Computed values

Compound  Space group  System  expt.  Method  Remark  Result
amorphous InGaZnO4  -  P on Ga's site, mean over sites  -  DFT-r2SCAN  the same calculation in HSE06 failed its lab check; a learned potential made the glass; only 3 of 6 sites gave a value  ε(+2/0) − E_v 2.08 eV
phenakite-type Li₂SeO₄  -  -  -  DFT-r2SCAN  -  ε(0) 4.9
β-ZrNBr  -  -  -  r2SCAN with spin–orbit coupling  -  spin-orbit-induced spin splitting in the valence band 0.00 meV; valence-band spin-splitting coefficient α 0.00 eV Å; conduction-electron spin splitting 0.00 meV; conduction-band spin-splitting constant α 0.00 eV Å
Cs₃Ge₂Br₉  No. 156  -  -  r2SCAN+rVV10  -  m_e* in the ab plane 0.82 m₀; c-axis electron effective mass 0.36 m₀
B20 RuGe  P213  +1% uniaxial strain along [111]  -  BEEF-vdW  -  energy relative to the unstrained structure 1.138 meV per atom; axial stress under uniaxial loading (tensile positive) 2.612 GPa
ScIn5N6  P3m1  -  -  DFT-PBEsol  -  lowest Γ-point phonon frequency excluding acoustic modes (imaginary reported as negative) 47.56 cm⁻¹; average lattice thermal conductivity at room temperature 59.29 W/mK; lattice thermal conductivity perpendicular to the c axis at room temperature 71.83 W/mK; orientation-averaged phonon thermal conductivity at room temperature for isotopically pure material 59.71 W/mK
briartite (FeCu₂GeS₄)  -  -  -  DFT-r2SCAN  -  vibrational free energy at 50 K 39 meV per atom; vibrational free energy at 100 K 36 meV per atom; vibrational free energy at 200 K 20 meV per atom; vibrational free energy at 298 K -6 meV per atom; vibrational free energy at 600 K -126 meV per atom; vibrational free energy at 1000 K -345 meV per atom
Ga₂Tl₂Se₃Te  No. 160  -  -  HSE06+D3(BJ)  -  ΔH_f -0.34 eV atom⁻¹
SrGeTeO₆  No. 149  F atom occupying an O lattice site  -  r2SCAN with HSE06 band edges  -  photoluminescence linewidth at room temperature for recombination of a valence-band hole with the defect in charge state 0 0.82 eV
non-crystalline Zn₀.₅₄Ga₀.₂₃In₀.₂₃O₁.₂₃  -  -  -  r2SCAN+rVV10  a learned potential made the glass; this method failed its lab check; its conductivities tend to be low  Allen–Feldman (AF) thermal conductivity at room temperature 0.750 W/mK; thermal diffusivity at room temperature 0.290 mm²/s
Ni₇Fe₅  No. 12  -  -  MEAM (force field)  -  lowest Γ-point phonon frequency excluding acoustic modes (imaginary reported as negative) 127.0 cm⁻¹
HgAu₂SiS₃Se  No. 8  -  -  DFT-r2SCAN  -  lowest Γ-point phonon frequency excluding acoustic modes (imaginary reported as negative) 17.06 cm⁻¹
Pd₂Ru₃Sc₆  No. 71  -  -  SevenNet-l3i5 (machine-learned potential)  -  G_VRH 23.25 GPa; Young's modulus (Voigt–Reuss–Hill average) 64.93 GPa; Poisson's ratio (Voigt–Reuss–Hill average) 0.397; longitudinal acoustic velocity (polycrystalline average) 4.624 km/s; shear sound speed (polycrystalline) 1.914 km/s; Debye temperature from elastic constants 242.9 K
amorphous Si60La24Al16 oxide  -  -  -  r2SCAN+rVV10  a learned potential made the glass  specific mass 3.49 g cm⁻³
Ru₃Cr  No. 44  -  -  DFT-r2SCAN  -  θ_CW 660 K
Sn₂Al₃La₃  No. 63  -  -  DFT-r2SCAN  -  DOS(E_F) (with SOC) 0.53 per eV per atom
In₂AuBa₃  No. 15  -  -  DFT-r2SCAN  -  volume per atom 38.8 Å3/atom
TaZr₃Si₂  No. 164  -  -  SG4  -  volume per atom 17.9 Å3/atom
Zn₃Au₂CuHf₃  No. 189  -  -  DFT-r2SCAN  -  principal EFG component V_zz at the Cu site 2.74 ×10²¹ V/m²; asymmetry parameter of the electric field gradient at Cu 0.00
GaRhRuV  No. 99  -  -  DFT-r2SCAN  -  g(E_F) 0.63 per eV per atom
Ba2SrRuO6  I4/m  -  -  DFT-HSE06  -  calculated band gap 0.60 eV
MgPt5Ge  P4/mmm  -  -  DFT-r2SCAN  -  principal EFG component V_zz at the Mg site -0.11 ×10²¹ V/m²; asymmetry parameter of the electric field gradient at Mg 0.00; magnitude of C_Q(Mg) 0.507 MHz; highest NQR transition frequency for Mg 0.152 MHz; principal EFG component V_zz at the Ge site 1.29 ×10²¹ V/m²; asymmetry parameter of the electric field gradient at Ge 0.00
WC(101̄0) [P6̄m2]/HgCdTe₂(001) [P4̄m2] [zincblende (100)] junction  -  -  -  r2SCAN+rVV10  -  shortest interatomic distance across the interface 2.35 Å; interface dipole 0.18 eV
rock-salt SrO  Fm-3m  -  bulk modulus 89.26 GPa (rock salt, single crystal, 298 K, isothermal, ultrasonic pulse)  r2SCAN0  -  K_0 98 GPa